DFT results

rhombohedral LaAlO3(01-12)/Ir(100) by r²SCAN+rVV10 (remark: this method missed its lab check) → static permittivity of the film along the normal 26.1
hexagonal BN(0001)/monolayer GaSe by r²SCAN+rVV10 (remark: this method missed its lab check) → static permittivity of the film along the normal 3.26
ferroelectric orthorhombic HfO2(210)/Al(111) by r²SCAN+rVV10 (remark: this method missed its lab check) → static permittivity of the film along the normal 19.7
zinc-blende BN(110)/CoSi2(110) by r²SCAN+rVV10 (remark: this method missed its lab check) → static permittivity of the film along the normal 7.13